DFT results

compound  space group  system  measured  method  remark  effective mass of electrons [m₀]
zincblende SiC  -  uniaxial strain ε = -1% along [110]  unstrained SiC (3C, F-43m): electron mass 0.32 m_e (conductivity)  PBEsol  -  0.29
InAl3As4  P-43m  -  -  LDA  -  0.27
CdGeO3 ilmenite  R-3  -  -  r²SCAN  -  0.23
Rb2AgBiBr6  No. 225  -  -  r2SCAN+rVV10  -  0.30
BeZnSe2  No. 160  (0001) in-plane biaxial strain of +1%  -  PBE  -  0.16
SrMoSe4  I41/a  -  -  PBEsol  doubtful: the gap is so narrow that the bands may be inverted  0.75
ZrSnGe4Si2O16  No. 8  -  -  PBE  -  0.31
ordered BeTe0.5S0.5  No. 115  -  -  AM05  -  0.28